Compound  Space group  System  Method  Remark  Result
GaInCu2O4  P-3m1  Cu vacancy (V(Cu)), growth conditions giving the lowest defect formation energy  r2SCAN with HSE06 band edges  -  defect formation enthalpy with the Fermi energy at midgap 1.05 eV
C3H3O2Br  Cmc21  -  hybrid DFT (HSE06)  -  calculated energy band gap 4.01 eV
HfIn3F7  Cm  -  r2SCAN + SOC  -  electronic band gap at the r2SCAN+SOC level 2.64 eV
Bi2ZnCa  I4/mmm  (001) surface plane  DFT (r2SCAN)  -  E_surf 0.67 J/m²
Sr2CoNbO6  Fm-3m  -  r2SCAN+U  -  ion-clamped dielectric constant 5.67; vibrational part of the static dielectric constant 16.0; RI 2.38; birefringence Δn 0.000; below-bandgap Fresnel reflectance 0.167; electronic polarizability αe 17.1 Å³ per formula unit
MoZrBaN4  P21/m  -  DFT (r2SCAN)  -  calculated energy band gap 1.99 eV
HfSSe/WSi2N4 vdW heterojunction  -  -  r2SCAN+rVV10  -  interface binding energy 16.86 meV Å⁻²; interlayer separation 3.393 angstrom; dipole-induced potential step at the interface 0.12 eV
RuMgHoH6  F-43m  -  DFT (r2SCAN)  -  ω_log (r2SCAN) 28.5 meV; r2SCAN London penetration depth λL in the clean limit 116 nm; clean-limit coherence length (r2SCAN) 5 nm; superconducting gap variation over the Fermi surface (r2SCAN) 26 %; twice the first moment of the Eliashberg function α²F(ω) in r2SCAN 7444 meV²; superconducting thermodynamic critical field Bc at T = 0 K 395 mT
vanadyl difluoride  P1  -  r2SCAN+U  -  Curie transition temperature 31 K; magnetic ordering temperature in the mean-field approximation 299 K; TCW 258 K; width of the magnon spectrum 242 meV
W on AlGaAs2(001)  -  -  DFT (r2SCAN)  -  interfacial energy σ 2.09 J/m²
ordered Nb3In0.75Al0.25  Pmmm  -  DFT (r2SCAN)  -  ħω_p 3.17 eV; Fermi velocity vF (rms) 2.19 ×10⁵ m/s; ρλ 11.9 ×10⁻¹⁶ Ω m²; min. plasma freq. 3.09 eV; Drude plasma energy (maximum over directions) 3.26 eV; ρ × λ (best axis) 11.3 ×10⁻¹⁶ Ω m²
LaScO3/PbZrO3 heterostructure on a (001) PbZrO3 substrate  -  -  a dielectric-dependent hybrid + SOC  this method failed a lab check: barrier for electrons  conduction-band edge of PbZrO3 above that of LaScO3 -1.789 eV
TaC(100) [Fm-3m]/LiRhO2(0001) [R-3m] junction  -  -  r2SCAN+rVV10  this method failed a lab check: work of separation  work of separation W_sep 0.82 J/m²
Cu5Se4O12Cl2  P21/c  -  r2SCAN shifted to the HSE06 gap  -  b-axis refractive index at 589 nm 1.95; index of refraction at 589 nm for light polarized 44° from the c-axis 1.97; refractive index at 589 nm for light polarized at 45° to a 2.13
Ba2GeSiP4  I-4  -  DFT (r2SCAN)  -  crystallographic density Dx 4.09 g/cm³; formation energy ΔEcp relative to the most competing phases 60 meV per atom; cohesive energy per atom 4.05 eV per atom
ScGe2BiTe5  P3m1  (0001) biaxial strain, ε∥ = -3%, ε⊥ = 0  r2SCAN+rVV10  -  mean nearest-neighbour (NN) spacing 2.896 angstrom; shortest Bi nearest-neighbour distance 2.978 angstrom; longest Bi bond length in the first coordination shell 3.297 angstrom